Calculations on N hopping between interstitial positions in zincblende gallium arsenide (net charge 0, unpaired electrons: 1) with HSE06 yield a migration barrier for 3D percolation of 1.27 eV. Calculations on Mn hopping between interstitial positions in diamond-cubic silicon (singly positive, unpaired electrons: 4) with r²SCAN yield a migration barrier for 3D percolation of 0.62 eV. Calculations on vacancy-mediated Se self-diffusion in zincblende beryllium selenide (F-43m) (ion charge: -2, path: the easiest) with HSE06 on a learned potential's paths yield a migration energy of 2.36 eV. Calculations on Ni hopping between interstitial positions in polar orthorhombic hafnium oxide (doubly positive, unpaired electrons: 2) with r²SCAN yield a migration energy along [0 0 1] of 2.24 eV, an upper bound to the energy barrier for 2D migration in the (0 1 0) plane of 2.69 eV and an upper bound on the 3D migration barrier of 3.68 eV. Calculations on diffusion of Y-site Be via Y vacancies in rhombohedral yttrium oxyfluoride (net charge -4) with HSE06 (remark: The guest and the vacancy have formal charges of one sign, so they may repel, and be kept together only by the definition; The lowest form's or the saddle's largest moves, in the smaller cell and then in HSE06, add up to over 0.8 Å, so HSE06's value is less sure) yield a barrier to migration along the (0 0 1) plane of 2.29 eV. Calculations on Ag hopping between interstitial positions in zincblende gallium antimonide (singly positive) with r²SCAN yield a migration barrier for 3D percolation of 0.24 eV. Calculations on vacancy-mediated K self-diffusion in rocksalt potassium fluoride (singly negative) with CCSD(T) embedded in RPA+ yield an energy barrier of the shortest elementary jump (3.76 Å) of 0.77 eV. Calculations on vacancy-mediated O self-diffusion in Sr$_{2}$CoSbO$_{6}$ (C2/m) (ion charge: -2, path: the easiest) with r²SCAN+U on a learned potential's paths yield a migration energy of 0.81 eV. Calculations on N hopping between interstitial positions in α-quartz germanium dioxide (singly negative) with RPA+ on r²SCAN's orbitals (remark: this method missed its lab check) yield a migration energy E$_{m}$ for 3D transport of 1.74 eV. Calculations on Cl hopping between interstitial positions in bixbyite yttrium oxide (singly positive) with CCSD(T) embedded in RPA+ (remark: this method missed its lab check) yield a migration energy E$_{m}$ for 3D transport of 1.70 eV. Calculations on C hopping between interstitial positions in zincblende aluminum arsenide (net charge 0, unpaired electrons: 2) with RPA+ on HSE06's orbitals (remark: The search reached its limit of time before it had tried every likely hop, so a lower path is likelier than usual; If the spin changes on the way, to 0 unpaired electrons, the barrier in r2SCAN could be as low as 0.93 eV; If the spin changes on the way, to 0 unpaired electrons, the barrier in HSE06 could be as low as 0.80 eV) yield a migration energy E$_{m}$ for 3D transport of 1.48 eV. Calculations on H migration by the interstitial mechanism in WS2 (bulk 2H, charge +1) with r²SCAN (remark: this method missed its lab check) yield a hopping barrier within the (0 0 1) plane of 0.28 eV. Calculations on H hopping between interstitial positions in rocksalt magnesium oxide (singly negative) with RPA+ on r²SCAN's orbitals (remark: this method missed its lab check) yield a migration energy E$_{m}$ for 3D transport of 0.89 eV. With RPA+ on r²SCAN's orbitals, we obtain for Mn hopping between interstitial positions in diamond-cubic carbon (net charge 0, unpaired electrons: 1) (remark: If the spin changes on the way, to 3 unpaired electrons, the barrier in r2SCAN could be as low as 1.38 eV; If the spin changes on the way, to 3 unpaired electrons, the barrier in HSE06 could be as low as 0.82 eV) a migration energy E$_{m}$ for 3D transport of 1.90 eV. With r²SCAN, we obtain for B hopping between interstitial positions in orthorhombic yttrium fluoride (triply positive) a migration energy along [0 1 0] of 1.24 eV and an upper bound on the 3D migration barrier of 1.62 eV. With r²SCAN, we obtain for C hopping between interstitial positions in bixbyite scandium oxide (net charge +4) (remark: this method missed its lab check) a migration energy E$_{m}$ for 3D transport of 1.92 eV. With RPA+ on r²SCAN's orbitals, we obtain for Hf migration by the interstitial mechanism in Al2O3 (corundum, charge +4) (remark: 1 of the search's elastic bands or relaxations gave no result, which could hide a lower path; this method missed its lab check) a migration energy E$_{m}$ for 3D transport of 4.45 eV. Calculations on Hf hopping between interstitial positions in ordered zincblende In$_{0.5}$Ga$_{0.5}$As (doubly positive) with r²SCAN yield a hopping barrier within the (0 0 1) plane of 1.11 eV. Calculations on B hopping between interstitial positions in wurtzite aluminum nitride (triply positive) with r²SCAN yield a barrier to migration along the (0 0 1) plane of 1.07 eV and an upper bound on the 3D migration barrier of 2.14 eV. Calculations on Ta migration by the interstitial mechanism in ZnTe (zinc-blende, charge +1, unpaired electrons: 2) with HSE06 (remark: The search reached its limit of time before it had tried every likely hop, so a lower path is likelier than usual; this method missed its lab check) yield a migration energy E$_{m}$ for 3D transport of 1.35 eV. Calculations on Fe migration by the interstitial mechanism in Ge (Fd-3m) (diamond-cubic, charge +1, unpaired electrons: 3) with r²SCAN (remark: The search reached its limit of time before it had tried every likely hop, so a lower path is likelier than usual) yield a migration barrier for 3D percolation of 0.29 eV. With r²SCAN, we obtain for Zr hopping between interstitial positions in wurtzite gallium nitride (net charge +4) (remark: In r2SCAN a form with the displaced host atom further from the guest, or the host further rearranged, lies up to 0.2 eV below the lowest compact form; this method missed its lab check) a hopping barrier within the (0 0 1) plane of 1.36 eV. With r²SCAN, we obtain for Mn migration by the interstitial mechanism in BN (F-43m) (zinc-blende, charge 0, unpaired electrons: 1) (remark: If the spin changes on the way, to 3 unpaired electrons, the barrier in r2SCAN could be as low as 1.60 eV; If the spin changes on the way, to 3 unpaired electrons, the barrier in HSE06 could be as low as 1.38 eV) a migration barrier for 3D percolation of 1.93 eV. With HSE06, we obtain for Sn hopping between interstitial positions in cuprite cuprous oxide (doubly positive) a migration barrier for 3D percolation of 0.46 eV. Calculations on Ge hopping between interstitial positions in monoclinic zirconia (net charge +4) with r²SCAN (remark: this method missed its lab check) yield a hopping barrier within the (1 0 0) plane of 2.63 eV. With r²SCAN, we obtain for Be hopping between interstitial positions in zincblende zinc sulfide (doubly positive) (remark: this method missed its lab check) a migration energy E$_{m}$ for 3D transport of 1.29 eV. Calculations on diffusion of In-site Ca via In vacancies in bixbyite indium oxide (net charge -4) with r²SCAN (remark: The guest and the vacancy have formal charges of one sign, so they may repel, and be kept together only by the definition) yield a migration barrier for 3D percolation of 2.12 eV and a highest transition-state energy among solute hops of 1.84 eV. With HSE06, we obtain for Ge hopping between interstitial positions in bulk 2H-tungsten diselenide (net charge 0, unpaired electrons: 2) (remark: r2SCAN's barrier changed by -0.14 eV from the smaller supercell to the larger, so it may not be converged in the cell's size; If the spin changes on the way, to 0 unpaired electrons, the barrier in r2SCAN could be as low as 0.63 eV; If the spin changes on the way, to 0 unpaired electrons, the barrier in HSE06 could be as low as 0.56 eV) a barrier to migration along the (0 0 1) plane of 0.74 eV. With RPA+ on r²SCAN's orbitals, we obtain for Ta hopping between interstitial positions in β-gallium oxide (triply positive) (remark: In r2SCAN a form with the displaced host atom further from the guest, or the host further rearranged, lies up to 0.5 eV below the lowest compact form; this method missed its lab check) a migration energy along the [0 0 1] direction of 1.38 eV. With HSE06, we obtain for Li hopping between interstitial positions in orthorhombic disilicon dinitride oxide (singly positive) a migration energy along [0 0 1] of 0.11 eV. Calculations on Ni hopping between interstitial positions in rhombohedral lithium tantalate (net charge 0) with RPA+ on HSE06's orbitals (remark: this method missed its lab check) yield a hopping barrier within the (0 0 1) plane of 0.61 eV. Calculations on Mo hopping between interstitial positions in anatase titanium dioxide (net charge +4) with HSE06 (remark: If the spin changes on the way, to 2 unpaired electrons, the barrier in r2SCAN could be as low as 1.45 eV; If the spin changes on the way, to 2 unpaired electrons, the barrier in HSE06 could be as low as 1.45 eV) yield a migration barrier for 3D percolation of 1.81 eV.